Calculated properties

[r2SCAN with HSE06 band edges] Hf3GeO8 (space group P-43m), point defect N_O, Wyck. 4e, frac. coords 0.2 0.2 0.2, defect's lowest-energy growth limit (remark: further charges may be stable): formation energy (charge 0, Fermi level at VBM) = 3.23 eV, formation energy (charge -1, Fermi level at VBM) = 4.85 eV
[r2SCAN with HSE06 band edges] Ba3Bi2(PO4)4 (space group C2/c), point defect Bi_Ba, Wyck. 4e, frac. coords 0 0.05 0.25, defect's lowest-energy growth limit: formation energy (charge +3, Fermi level at VBM) = -2.11 eV, formation energy (charge +1, Fermi level at VBM) = -2.85 eV, formation energy (charge -1, Fermi level at VBM) = 5.41 eV
[r2SCAN with HSE06 band edges] chalcopyrite CuGaS2 (space group I-42d), F on S's site, in the growth that favours it most: formation energy (charge +1, Fermi level at VBM) = 0.51 eV, formation energy (charge 0, Fermi level at VBM) = 2.16 eV, formation energy (charge -1, Fermi level at VBM) = 3.20 eV, formation energy (charge -2, Fermi level at VBM) = 5.93 eV, formation energy (charge -3, Fermi level at VBM) = 8.34 eV
[r2SCAN+rVV10 with HSE06 band edges] Ag2InAlTe4 (space group I-4), point defect Al_In, Δμ at the growth limit of lowest defect ΔH_f: formation energy (charge 0, Fermi level at VBM) = 0.05 eV
[r2SCAN with HSE06 band edges] Ca4P6O19 (space group P-1), point defect Mg_Ca, 2i site, fractional coordinates 0.03, 0.18, 0.15, growth regime where this defect forms most readily: formation energy (charge 0, Fermi level at VBM) = 0.49 eV, formation energy (charge -2, Fermi level at VBM) = 9.90 eV
[r2SCAN with HSE06 band edges] wurtzite GaN, point defect Zn_Ga, Δμ at the growth limit of lowest defect ΔH_f (remark: further charges may be stable): formation energy (charge 0, Fermi level at VBM) = 2.57 eV, formation energy (charge -1, Fermi level at VBM) = 3.13 eV
[r2SCAN with HSE06 band edges] YAP (YAlO3), point defect V_O, 4c position, (x, y, z) = (0.48, 0.25, 0.58), growth chemical potentials minimizing the defect's E_form (remark: further charges may be stable): formation energy (charge +2, Fermi level at VBM) = -6.19 eV, formation energy (charge +1, Fermi level at VBM) = -2.70 eV, formation energy (charge 0, Fermi level at VBM) = 1.51 eV, formation energy (charge -1, Fermi level at VBM) = 8.07 eV, formation energy (charge -2, Fermi level at VBM) = 14.90 eV
[r2SCAN+rVV10 with HSE06 band edges] GeSiSe3 (space group C2/m), Se vacancy, site 4i at 0.31 0 0.12, in the growth that favours it most (remark: further charges may be stable; From another starting structure this defect rearranged the whole cell, so a lower form exists, its energies are upper limits, and its levels may be wrong): formation energy (charge +2, Fermi level at VBM) = 1.57 eV, formation energy (charge +1, Fermi level at VBM) = 1.15 eV, formation energy (charge 0, Fermi level at VBM) = 0.69 eV
[r2SCAN with HSE06 band edges] Al2O3 (space group Pna21), Co on Al's site, site 4a at 0.18 0.66 0.01, in the growth that favours it most: formation energy (charge -1, Fermi level at VBM) = 3.83 eV, formation energy (charge -2, Fermi level at VBM) = 9.89 eV
[r2SCAN with HSE06 band edges] enargite-type Cu3PS4, point defect H_i, Δμ at the growth limit of lowest defect ΔH_f: formation energy (charge 0, Fermi level at VBM) = 2.34 eV, formation energy (charge -1, Fermi level at VBM) = 2.99 eV
[r2SCAN+rVV10 with HSE06 band edges] PtTeSe4 (space group C2/m), point defect V_Se, 4i site, fractional coordinates 0.13, 0, 0.35, growth regime where this defect forms most readily (remark: further charges may be stable): formation energy (charge 0, Fermi level at VBM) = 0.85 eV
[r2SCAN+rVV10 with HSE06 band edges] rock-salt SrS (space group Fm-3m), N on S's site, in the growth that favours it most: formation energy (charge +2, Fermi level at VBM) = 0.08 eV, formation energy (charge +1, Fermi level at VBM) = 0.69 eV, formation energy (charge 0, Fermi level at VBM) = 1.41 eV, formation energy (charge -1, Fermi level at VBM) = 3.25 eV